First-principles data

Crystal, Space group, Case, Theory, Remark, Defect formation enthalpy with the Fermi energy at midgap [eV]
tetragonal B1 Mg3 N3, "P4/mmm, no. 123", "B-site Si (SiB), under the most favorable growth conditions for the defect", r²SCAN with HSE06 band edges, further charges may be stable, 2.80
β-La2WO6, "P2_12_12_1, no. 19", "O self-interstitial (O_i), under the most favorable growth conditions for the defect", r²SCAN with HSE06 band edges, further charges may be stable, 1.84
monoclinic F5 Rh1 Zn1, "C2/c, no. 15", "F-site S (SF), Wyckoff position 4e (0, 0.12, 0.25), at the chemical potential limit most favorable to the defect", r²SCAN with HSE06 band edges, -, 0.90
hexagonal Cu1 Ge1 La3 S7, "P6_3, no. 173", "Ge-site Sb (SbGe), under the most favorable growth conditions for the defect", r²SCAN with HSE06 band edges, -, 0.44
monoclinic Ba5 O6 Sr1, "C2/m, no. 12", "Sr-site Tm (TmSr), under the most favorable growth conditions for the defect", r²SCAN with HSE06 band edges, further charges may be stable, -1.29
tetragonal Na1 P1 Zn1, "P4/nmm, no. 129", "Zn on the Na site (ZnNa), under the most favorable growth conditions for the defect", r²SCAN with HSE06 band edges, further charges may be stable, 1.56
rhombohedral As4 Cu6 S12 Zn3, "R3, no. 146", "Cu on the Zn site (CuZn), under the most favorable growth conditions for the defect", r²SCAN with HSE06 band edges, further charges may be stable, -0.53
monoclinic H8 O8 Pt1 Sr2, "P2_1/c, no. 14", "Sr-site Li (LiSr), under the most favorable growth conditions for the defect", r²SCAN with HSE06 band edges, further charges may be stable, 0.87
monoclinic Hf1 S3, "P2_1/m, no. 11", "S-site F (FS), Wyckoff position 2e (0.74, 0.25, 0.45), at the chemical potential limit most favorable to the defect", r²SCAN+rVV10 with HSE06 band edges, further charges may be stable, 1.30
6H-SiC, -, "Si-site Al (AlSi), 2a (0, 0, 0), allowed μi giving the lowest defect ΔHf", r²SCAN with HSE06 band edges, further charges may be stable, 0.72
HgIn4As4Se, R3m, "Se on As's site, site 3a at 0 0 0.05, in the growth that favours it most", r²SCAN+rVV10 with HSE06 band edges, "Its formation energy is below zero at every Fermi level, so either the crystal takes up this defect in bulk, or a competing phase that would limit it isn't listed", -0.36
alpha-PbO2-type GeO2, -, "Ge-site Si (SiGe), under the most favorable growth conditions for the defect", r²SCAN with HSE06 band edges, -, 0.77
monoclinic Al14 Ca11 O32, "C2, no. 5", "H at an interstitial site (H_i), under the most favorable growth conditions for the defect", r²SCAN with HSE06 band edges, -, -0.27
monoclinic C6H3Cl2OTl, "P2_1/c, no. 14", "vacancy on the Tl sublattice (VTl), in equilibrium with the host's decomposition products", r²SCAN+rVV10 with HSE06 band edges, further charges may be stable, -0.66
Ga3AlN4, Cm, "N vacancy, site 2a at 0.44 0 0.77, in the growth that favours it most", r²SCAN with HSE06 band edges, -, 1.54
K2NiF4-type Rb2CdCl4, -, "Cl self-interstitial (Cl_i), under the most favorable growth conditions for the defect", r²SCAN+rVV10 with HSE06 band edges, -, 0.78
CsK2Sb, Fm-3m, "interstitial K, in the growth that favours it most", r²SCAN+rVV10 with HSE06 band edges, -, 1.93
monoclinic ZnWO4, -, "Zn-site Cr (CrZn), under the most favorable growth conditions for the defect", r²SCAN with HSE06 band edges, further charges may be stable, -0.91
black P, Cmce, "Si on P's site, in the growth that favours it most", r²SCAN+rVV10 with HSE06 band edges, -, 1.05
rhombohedral As2 Ru3 Ti2, "R3m, no. 160", "vacancy on the Ti sublattice (VTi), 3a (0, 0, 0.49), allowed μi giving the lowest defect ΔHf", r²SCAN with HSE06 band edges, -, 0.83
CsSbF4, Pbam, "F vacancy, site 4g at 0.11 0.72 0, in the growth that favours it most", r²SCAN with HSE06 band edges, -, 0.64
zinc-blende GaAs, "F-43m, no. 216", "Ga-site Ce (CeGa), under the most favorable growth conditions for the defect", r²SCAN with HSE06 band edges, -, 2.99
monoclinic O9 S2 Zn3, "P2_1/m, no. 11", "H at an interstitial site (H_i), under the most favorable growth conditions for the defect", r²SCAN with HSE06 band edges, -, 1.06